Formula	Symmetry	System	Method	Remark	Result
BYF	I-42m, #121	-	HSE	-	theoretical minimum direct band gap 9.24 eV; theoretical E<sub>g</sub>^SOC 9.16 eV
HfMo<sub>2</sub>SiC<sub>4</sub>	P3m1, #156	lattice fixed to that of TiMo<sub>2</sub>SiC<sub>4</sub>	MN15-L	-	density of states within about 0.2 eV of the Fermi energy 0.192 states/eV per atom
Sr<sub>4</sub>ZnIn	P4/mmm, #123	-	GGA-PBEsol	-	density of states within about 0.2 eV of the Fermi energy 0.756 states/eV per atom
U<sub>2</sub>O<sub>2</sub>IBr	P4mm, #99	-	r2SCAN+rVV10	-	CBM effective mass 4.00 mₑ
Ra<sub>2</sub>TeF<sub>2</sub>	I4/mmm, #139	substitutional As on the Te site (AsTe), 1 out of 5	PBEsol+SOC	doubtful: differences from other cells or methods may come from unequal k-meshes, smearings or other settings	largest atomic spin magnetic moment 0.260 μ_B
Sr<sub>6</sub>CaSn<sub>3</sub>N<sub>2</sub>	Cmmm, #65	-	r²SCAN	-	elastic constant C<sub>44</sub> 31.3 GPa; elastic constant C<sub>55</sub> 32.1 GPa; elastic constant C<sub>66</sub> 31.9 GPa
Ca<sub>6</sub>Pt<sub>5</sub>Ag	Cmmm, #65	-	PET-OMat-S (machine-learned potential)	-	compression modulus 64 GPa
SrNi<sub>3</sub>Zn<sub>2</sub>	P6/mmm, #191	-	r²SCAN	-	elastic constant C<sub>11</sub> 160 GPa; elastic constant C<sub>12</sub> 59.1 GPa; elastic constant C<sub>13</sub> 79.7 GPa; elastic constant C<sub>33</sub> 202 GPa; elastic constant C<sub>44</sub> 58.9 GPa
Sn5S4Se	R-3m	-	r²SCAN	-	lowest q = 0 optical phonon frequency ν<sub>opt</sub> (minus sign if imaginary) -71.47 cm-1
Y<sub>2</sub>TeS<sub>2</sub>	P-3m1, #164	-	r2SCAN+rVV10	-	basal-plane hole effective mass 0.56 mₑ; c-axis hole effective mass 0.40 mₑ
Zr2O	P42/mnm	-	HSE	-	theoretical energy band gap 0.0 eV
Ca<sub>2</sub>TaWO<sub>6</sub>	P2<sub>1</sub>/c, #14	-	r2SCAN+U	-	absolute value of eQV_zz/h at the tantalum nucleus 364 MHz; frequency of the uppermost Ta NQR line 71.6 MHz; EFG tensor eigenvalue V<sub>zz</sub> for W -3.86 ×10²¹ V/m²; η of the EFG at W 0.68
Nb<sub>14</sub>MoGa	P4/mmm, #123	-	r²SCAN	-	real part ε<sub>1</sub> of the complex permittivity for 633 nm light -11; imaginary permittivity ε″ at 633 nm 24
LaNi<sub>4</sub>As<sub>2</sub>	P4<sub>2</sub>/mnm, #136	-	r²SCAN	-	compression modulus 142 GPa
AlTi<sub>3</sub>N<sub>4</sub>	Pm-3m, #221	dilute Co dopant	r²SCAN	it replaces Al	solution energy referenced to the solute chemical potential at saturation -1.95 eV; misfit volume ΔV 0.8 Å³ per solute atom; solute magnetic moment 2.0 μ_B
MnGaB	Pmmn	-	r²SCAN	-	average volume per atom 12 Å³/atom
Mg<sub>2</sub>Au<sub>3</sub>Zn	P4/mmm, #123	(100) slab, top layer a half-occupied layer of Au, then Mg<sub>2</sub>Zn	r²SCAN	-	change in distance of the outermost Au atoms from the slab midplane on relaxation -0.12 Å
Mg<sub>4</sub>TeSe<sub>2</sub>S	P-4m2, #115	substitutional F on the Se site (FSe), growth conditions giving the lowest defect formation energy	r2SCAN+rVV10 with HSE06 band edges	further charges may be stable	defect formation energy of the +1 charge state for E<sub>F</sub> at the valence band edge -0.01 eV; defect formation energy of the -1 charge state for E<sub>F</sub> at the valence band edge 4.03 eV; defect formation energy of the -2 charge state for E<sub>F</sub> at the valence band edge 7.53 eV
TiPt<sub>3</sub>Li<sub>2</sub>	Cmmm, #65	-	HSE	-	density of states within about 0.2 eV of the Fermi energy 0.253 states/eV per atom
Sr<sub>2</sub>MgGa<sub>3</sub>Al<sub>4</sub>	P-4m2, #115	-	r²SCAN	-	real part ε<sub>1</sub> of the complex permittivity for 633 nm light 6.6; imaginary permittivity ε″ at 633 nm 32
BaAgF<sub>5</sub>	C2/c, #15	-	r2SCAN shifted to the HSE06 gap	-	589 nm refractive index for polarization 15° off the c-axis 1.54; index of refraction along b at a wavelength of 589 nm 1.96; real part of the refractive index at 589 nm with the electric field 38° off the a axis 2.03
HZO	Pc, #7	oxygen divacancy (VO–VO), atomically ordered alloy	r²SCAN	-	(2+/4+) transition level above the valence band 2.89 eV; (+/2+) double donor level above the valence band 3.00 eV; (0/+) donor level above the valence band 3.15 eV; (2−/0) transition level above the valence band 4.13 eV; (4−/2−) transition level above the valence band 4.45 eV
CrTi2F9	C2	-	r2SCAN+U	-	⟨q<sub>Bader</sub>⟩(Cr) 2.12 e; ⟨q<sub>Bader</sub>⟩(Ti) 2.26 e; ⟨q<sub>Bader</sub>⟩(F) -0.74 e
Rb<sub>3</sub>UNp<sub>3</sub>S<sub>8</sub>	R-3m, #166	-	r2SCAN+rVV10	-	E above hull 14 meV atom⁻¹; cohesive energy 5.09 eV per atom; density ρ 5.36 g/cm3; ΔH<sub>f</sub> (incl. SOC) -1.841 eV per atom
La<sub>3</sub>YS<sub>4</sub>	C2/m, #12	-	r²SCAN	-	unscreened Drude plasma frequency ħω_p 5.20 eV; lowest bare plasma energy over all polarisations 4.97 eV; energy of the lowest-lying plasmon 12.04 eV; plasmonic figure of merit −ε′/ε″ at 633 nm 1.7; solar energy absorption of an opaque layer 34 %; VLT (10 nm film) 75 %
PbCd<sub>3</sub>S<sub>3</sub>Se	R3m, #160	external pressure of 4 GPa	PET-OMAD-S (machine-learned potential)	-	average volume per atom 26 Å³/atom
Al(100) (Fm-3m) deposited on PbTiO<sub>3</sub>(100) (Pm-3m)	-	-	r2SCAN+rVV10 with HSE06 band edges	this method failed a lab check: a barrier's change between two metals on one substrate	φ<sub>Bn</sub> 0.150 eV; φ<sub>Bp</sub> 2.56 eV
Nb<sub>4</sub>VSn<sub>2</sub>	R-3m, #166	(10-11) slab, 8.0 Å thick film	PBEsol+DMFT	-	max. long-lived d moment (PM state) 0.932 μ_B; highest instantaneous on-site magnetic moment of the d electrons 2.177 μ_B; mass enhancement m*/m 1.387
K4Na2TeO6	P21/c	holes	r2SCAN+SOC	The holes are so heavy that they may hop rather than move in bands, which the calculation assumes	Seebeck coefficient S at T = 900 K and doping concentration 1e+18 cm⁻³ 862 μV/K; Seebeck coefficient S at T = 900 K and doping concentration 1e+19 cm⁻³ 663 μV/K; Seebeck coefficient S at T = 900 K and doping concentration 1e+20 cm⁻³ 465 μV/K; Seebeck coefficient S at T = 900 K and doping concentration 1e+21 cm⁻³ 266 μV/K
Ca2HgNSb	P4/mmm	-	HSE12	-	lowest q = 0 optical phonon frequency ν<sub>opt</sub> (minus sign if imaginary) 29.56 cm-1
Hf2Pt9Al	P4/mmm	-	r²SCAN	-	real part ε<sub>1</sub> of the complex permittivity for 633 nm light 15; imaginary permittivity ε″ at 633 nm 33
La<sub>3</sub>Pd<sub>2</sub>Al<sub>4</sub>	C2/m, #12	-	r²SCAN	-	abs. cross section per particle volume (small sphere in water, 400–700 nm) 22 μm²/μm³; abs. cross section per particle volume (small sphere in water, 700–1350 nm) 5.1 μm²/μm³